DFT results

RbKTl2BrCl3 (Pm, #6) by HSE06 hybrid DFT -> computed band gap 4.5 eV
La2Ni2O5 (C2/c, #15) by HSE06 hybrid DFT -> computed band gap 3.2 eV
Sr6AsP2At3 (C2/m, #12), C2/m atomic arrangement with 33% mixed pairs by HSE06 hybrid DFT -> computed band gap 2.3 eV
Ti4Rh7Si6 (Im-3m, #229) by r2SCAN meta-GGA -> computed band gap 0.0 eV